Simulation summary

Sr$_{2}$TaN$_{3}$ (space group C2/c), H in an interstitial position by HSE06 -> (1+/1−) CTL above the VBM 2.32 eV, (1+/1−) CTL below the CBM 1.19 eV
CoRh$_{6}$Ir (space group P4/mmm) by r²SCAN with spin–orbit coupling -> m$_{L}$(Co) with spins along the c direction 0.055 Bohr magnetons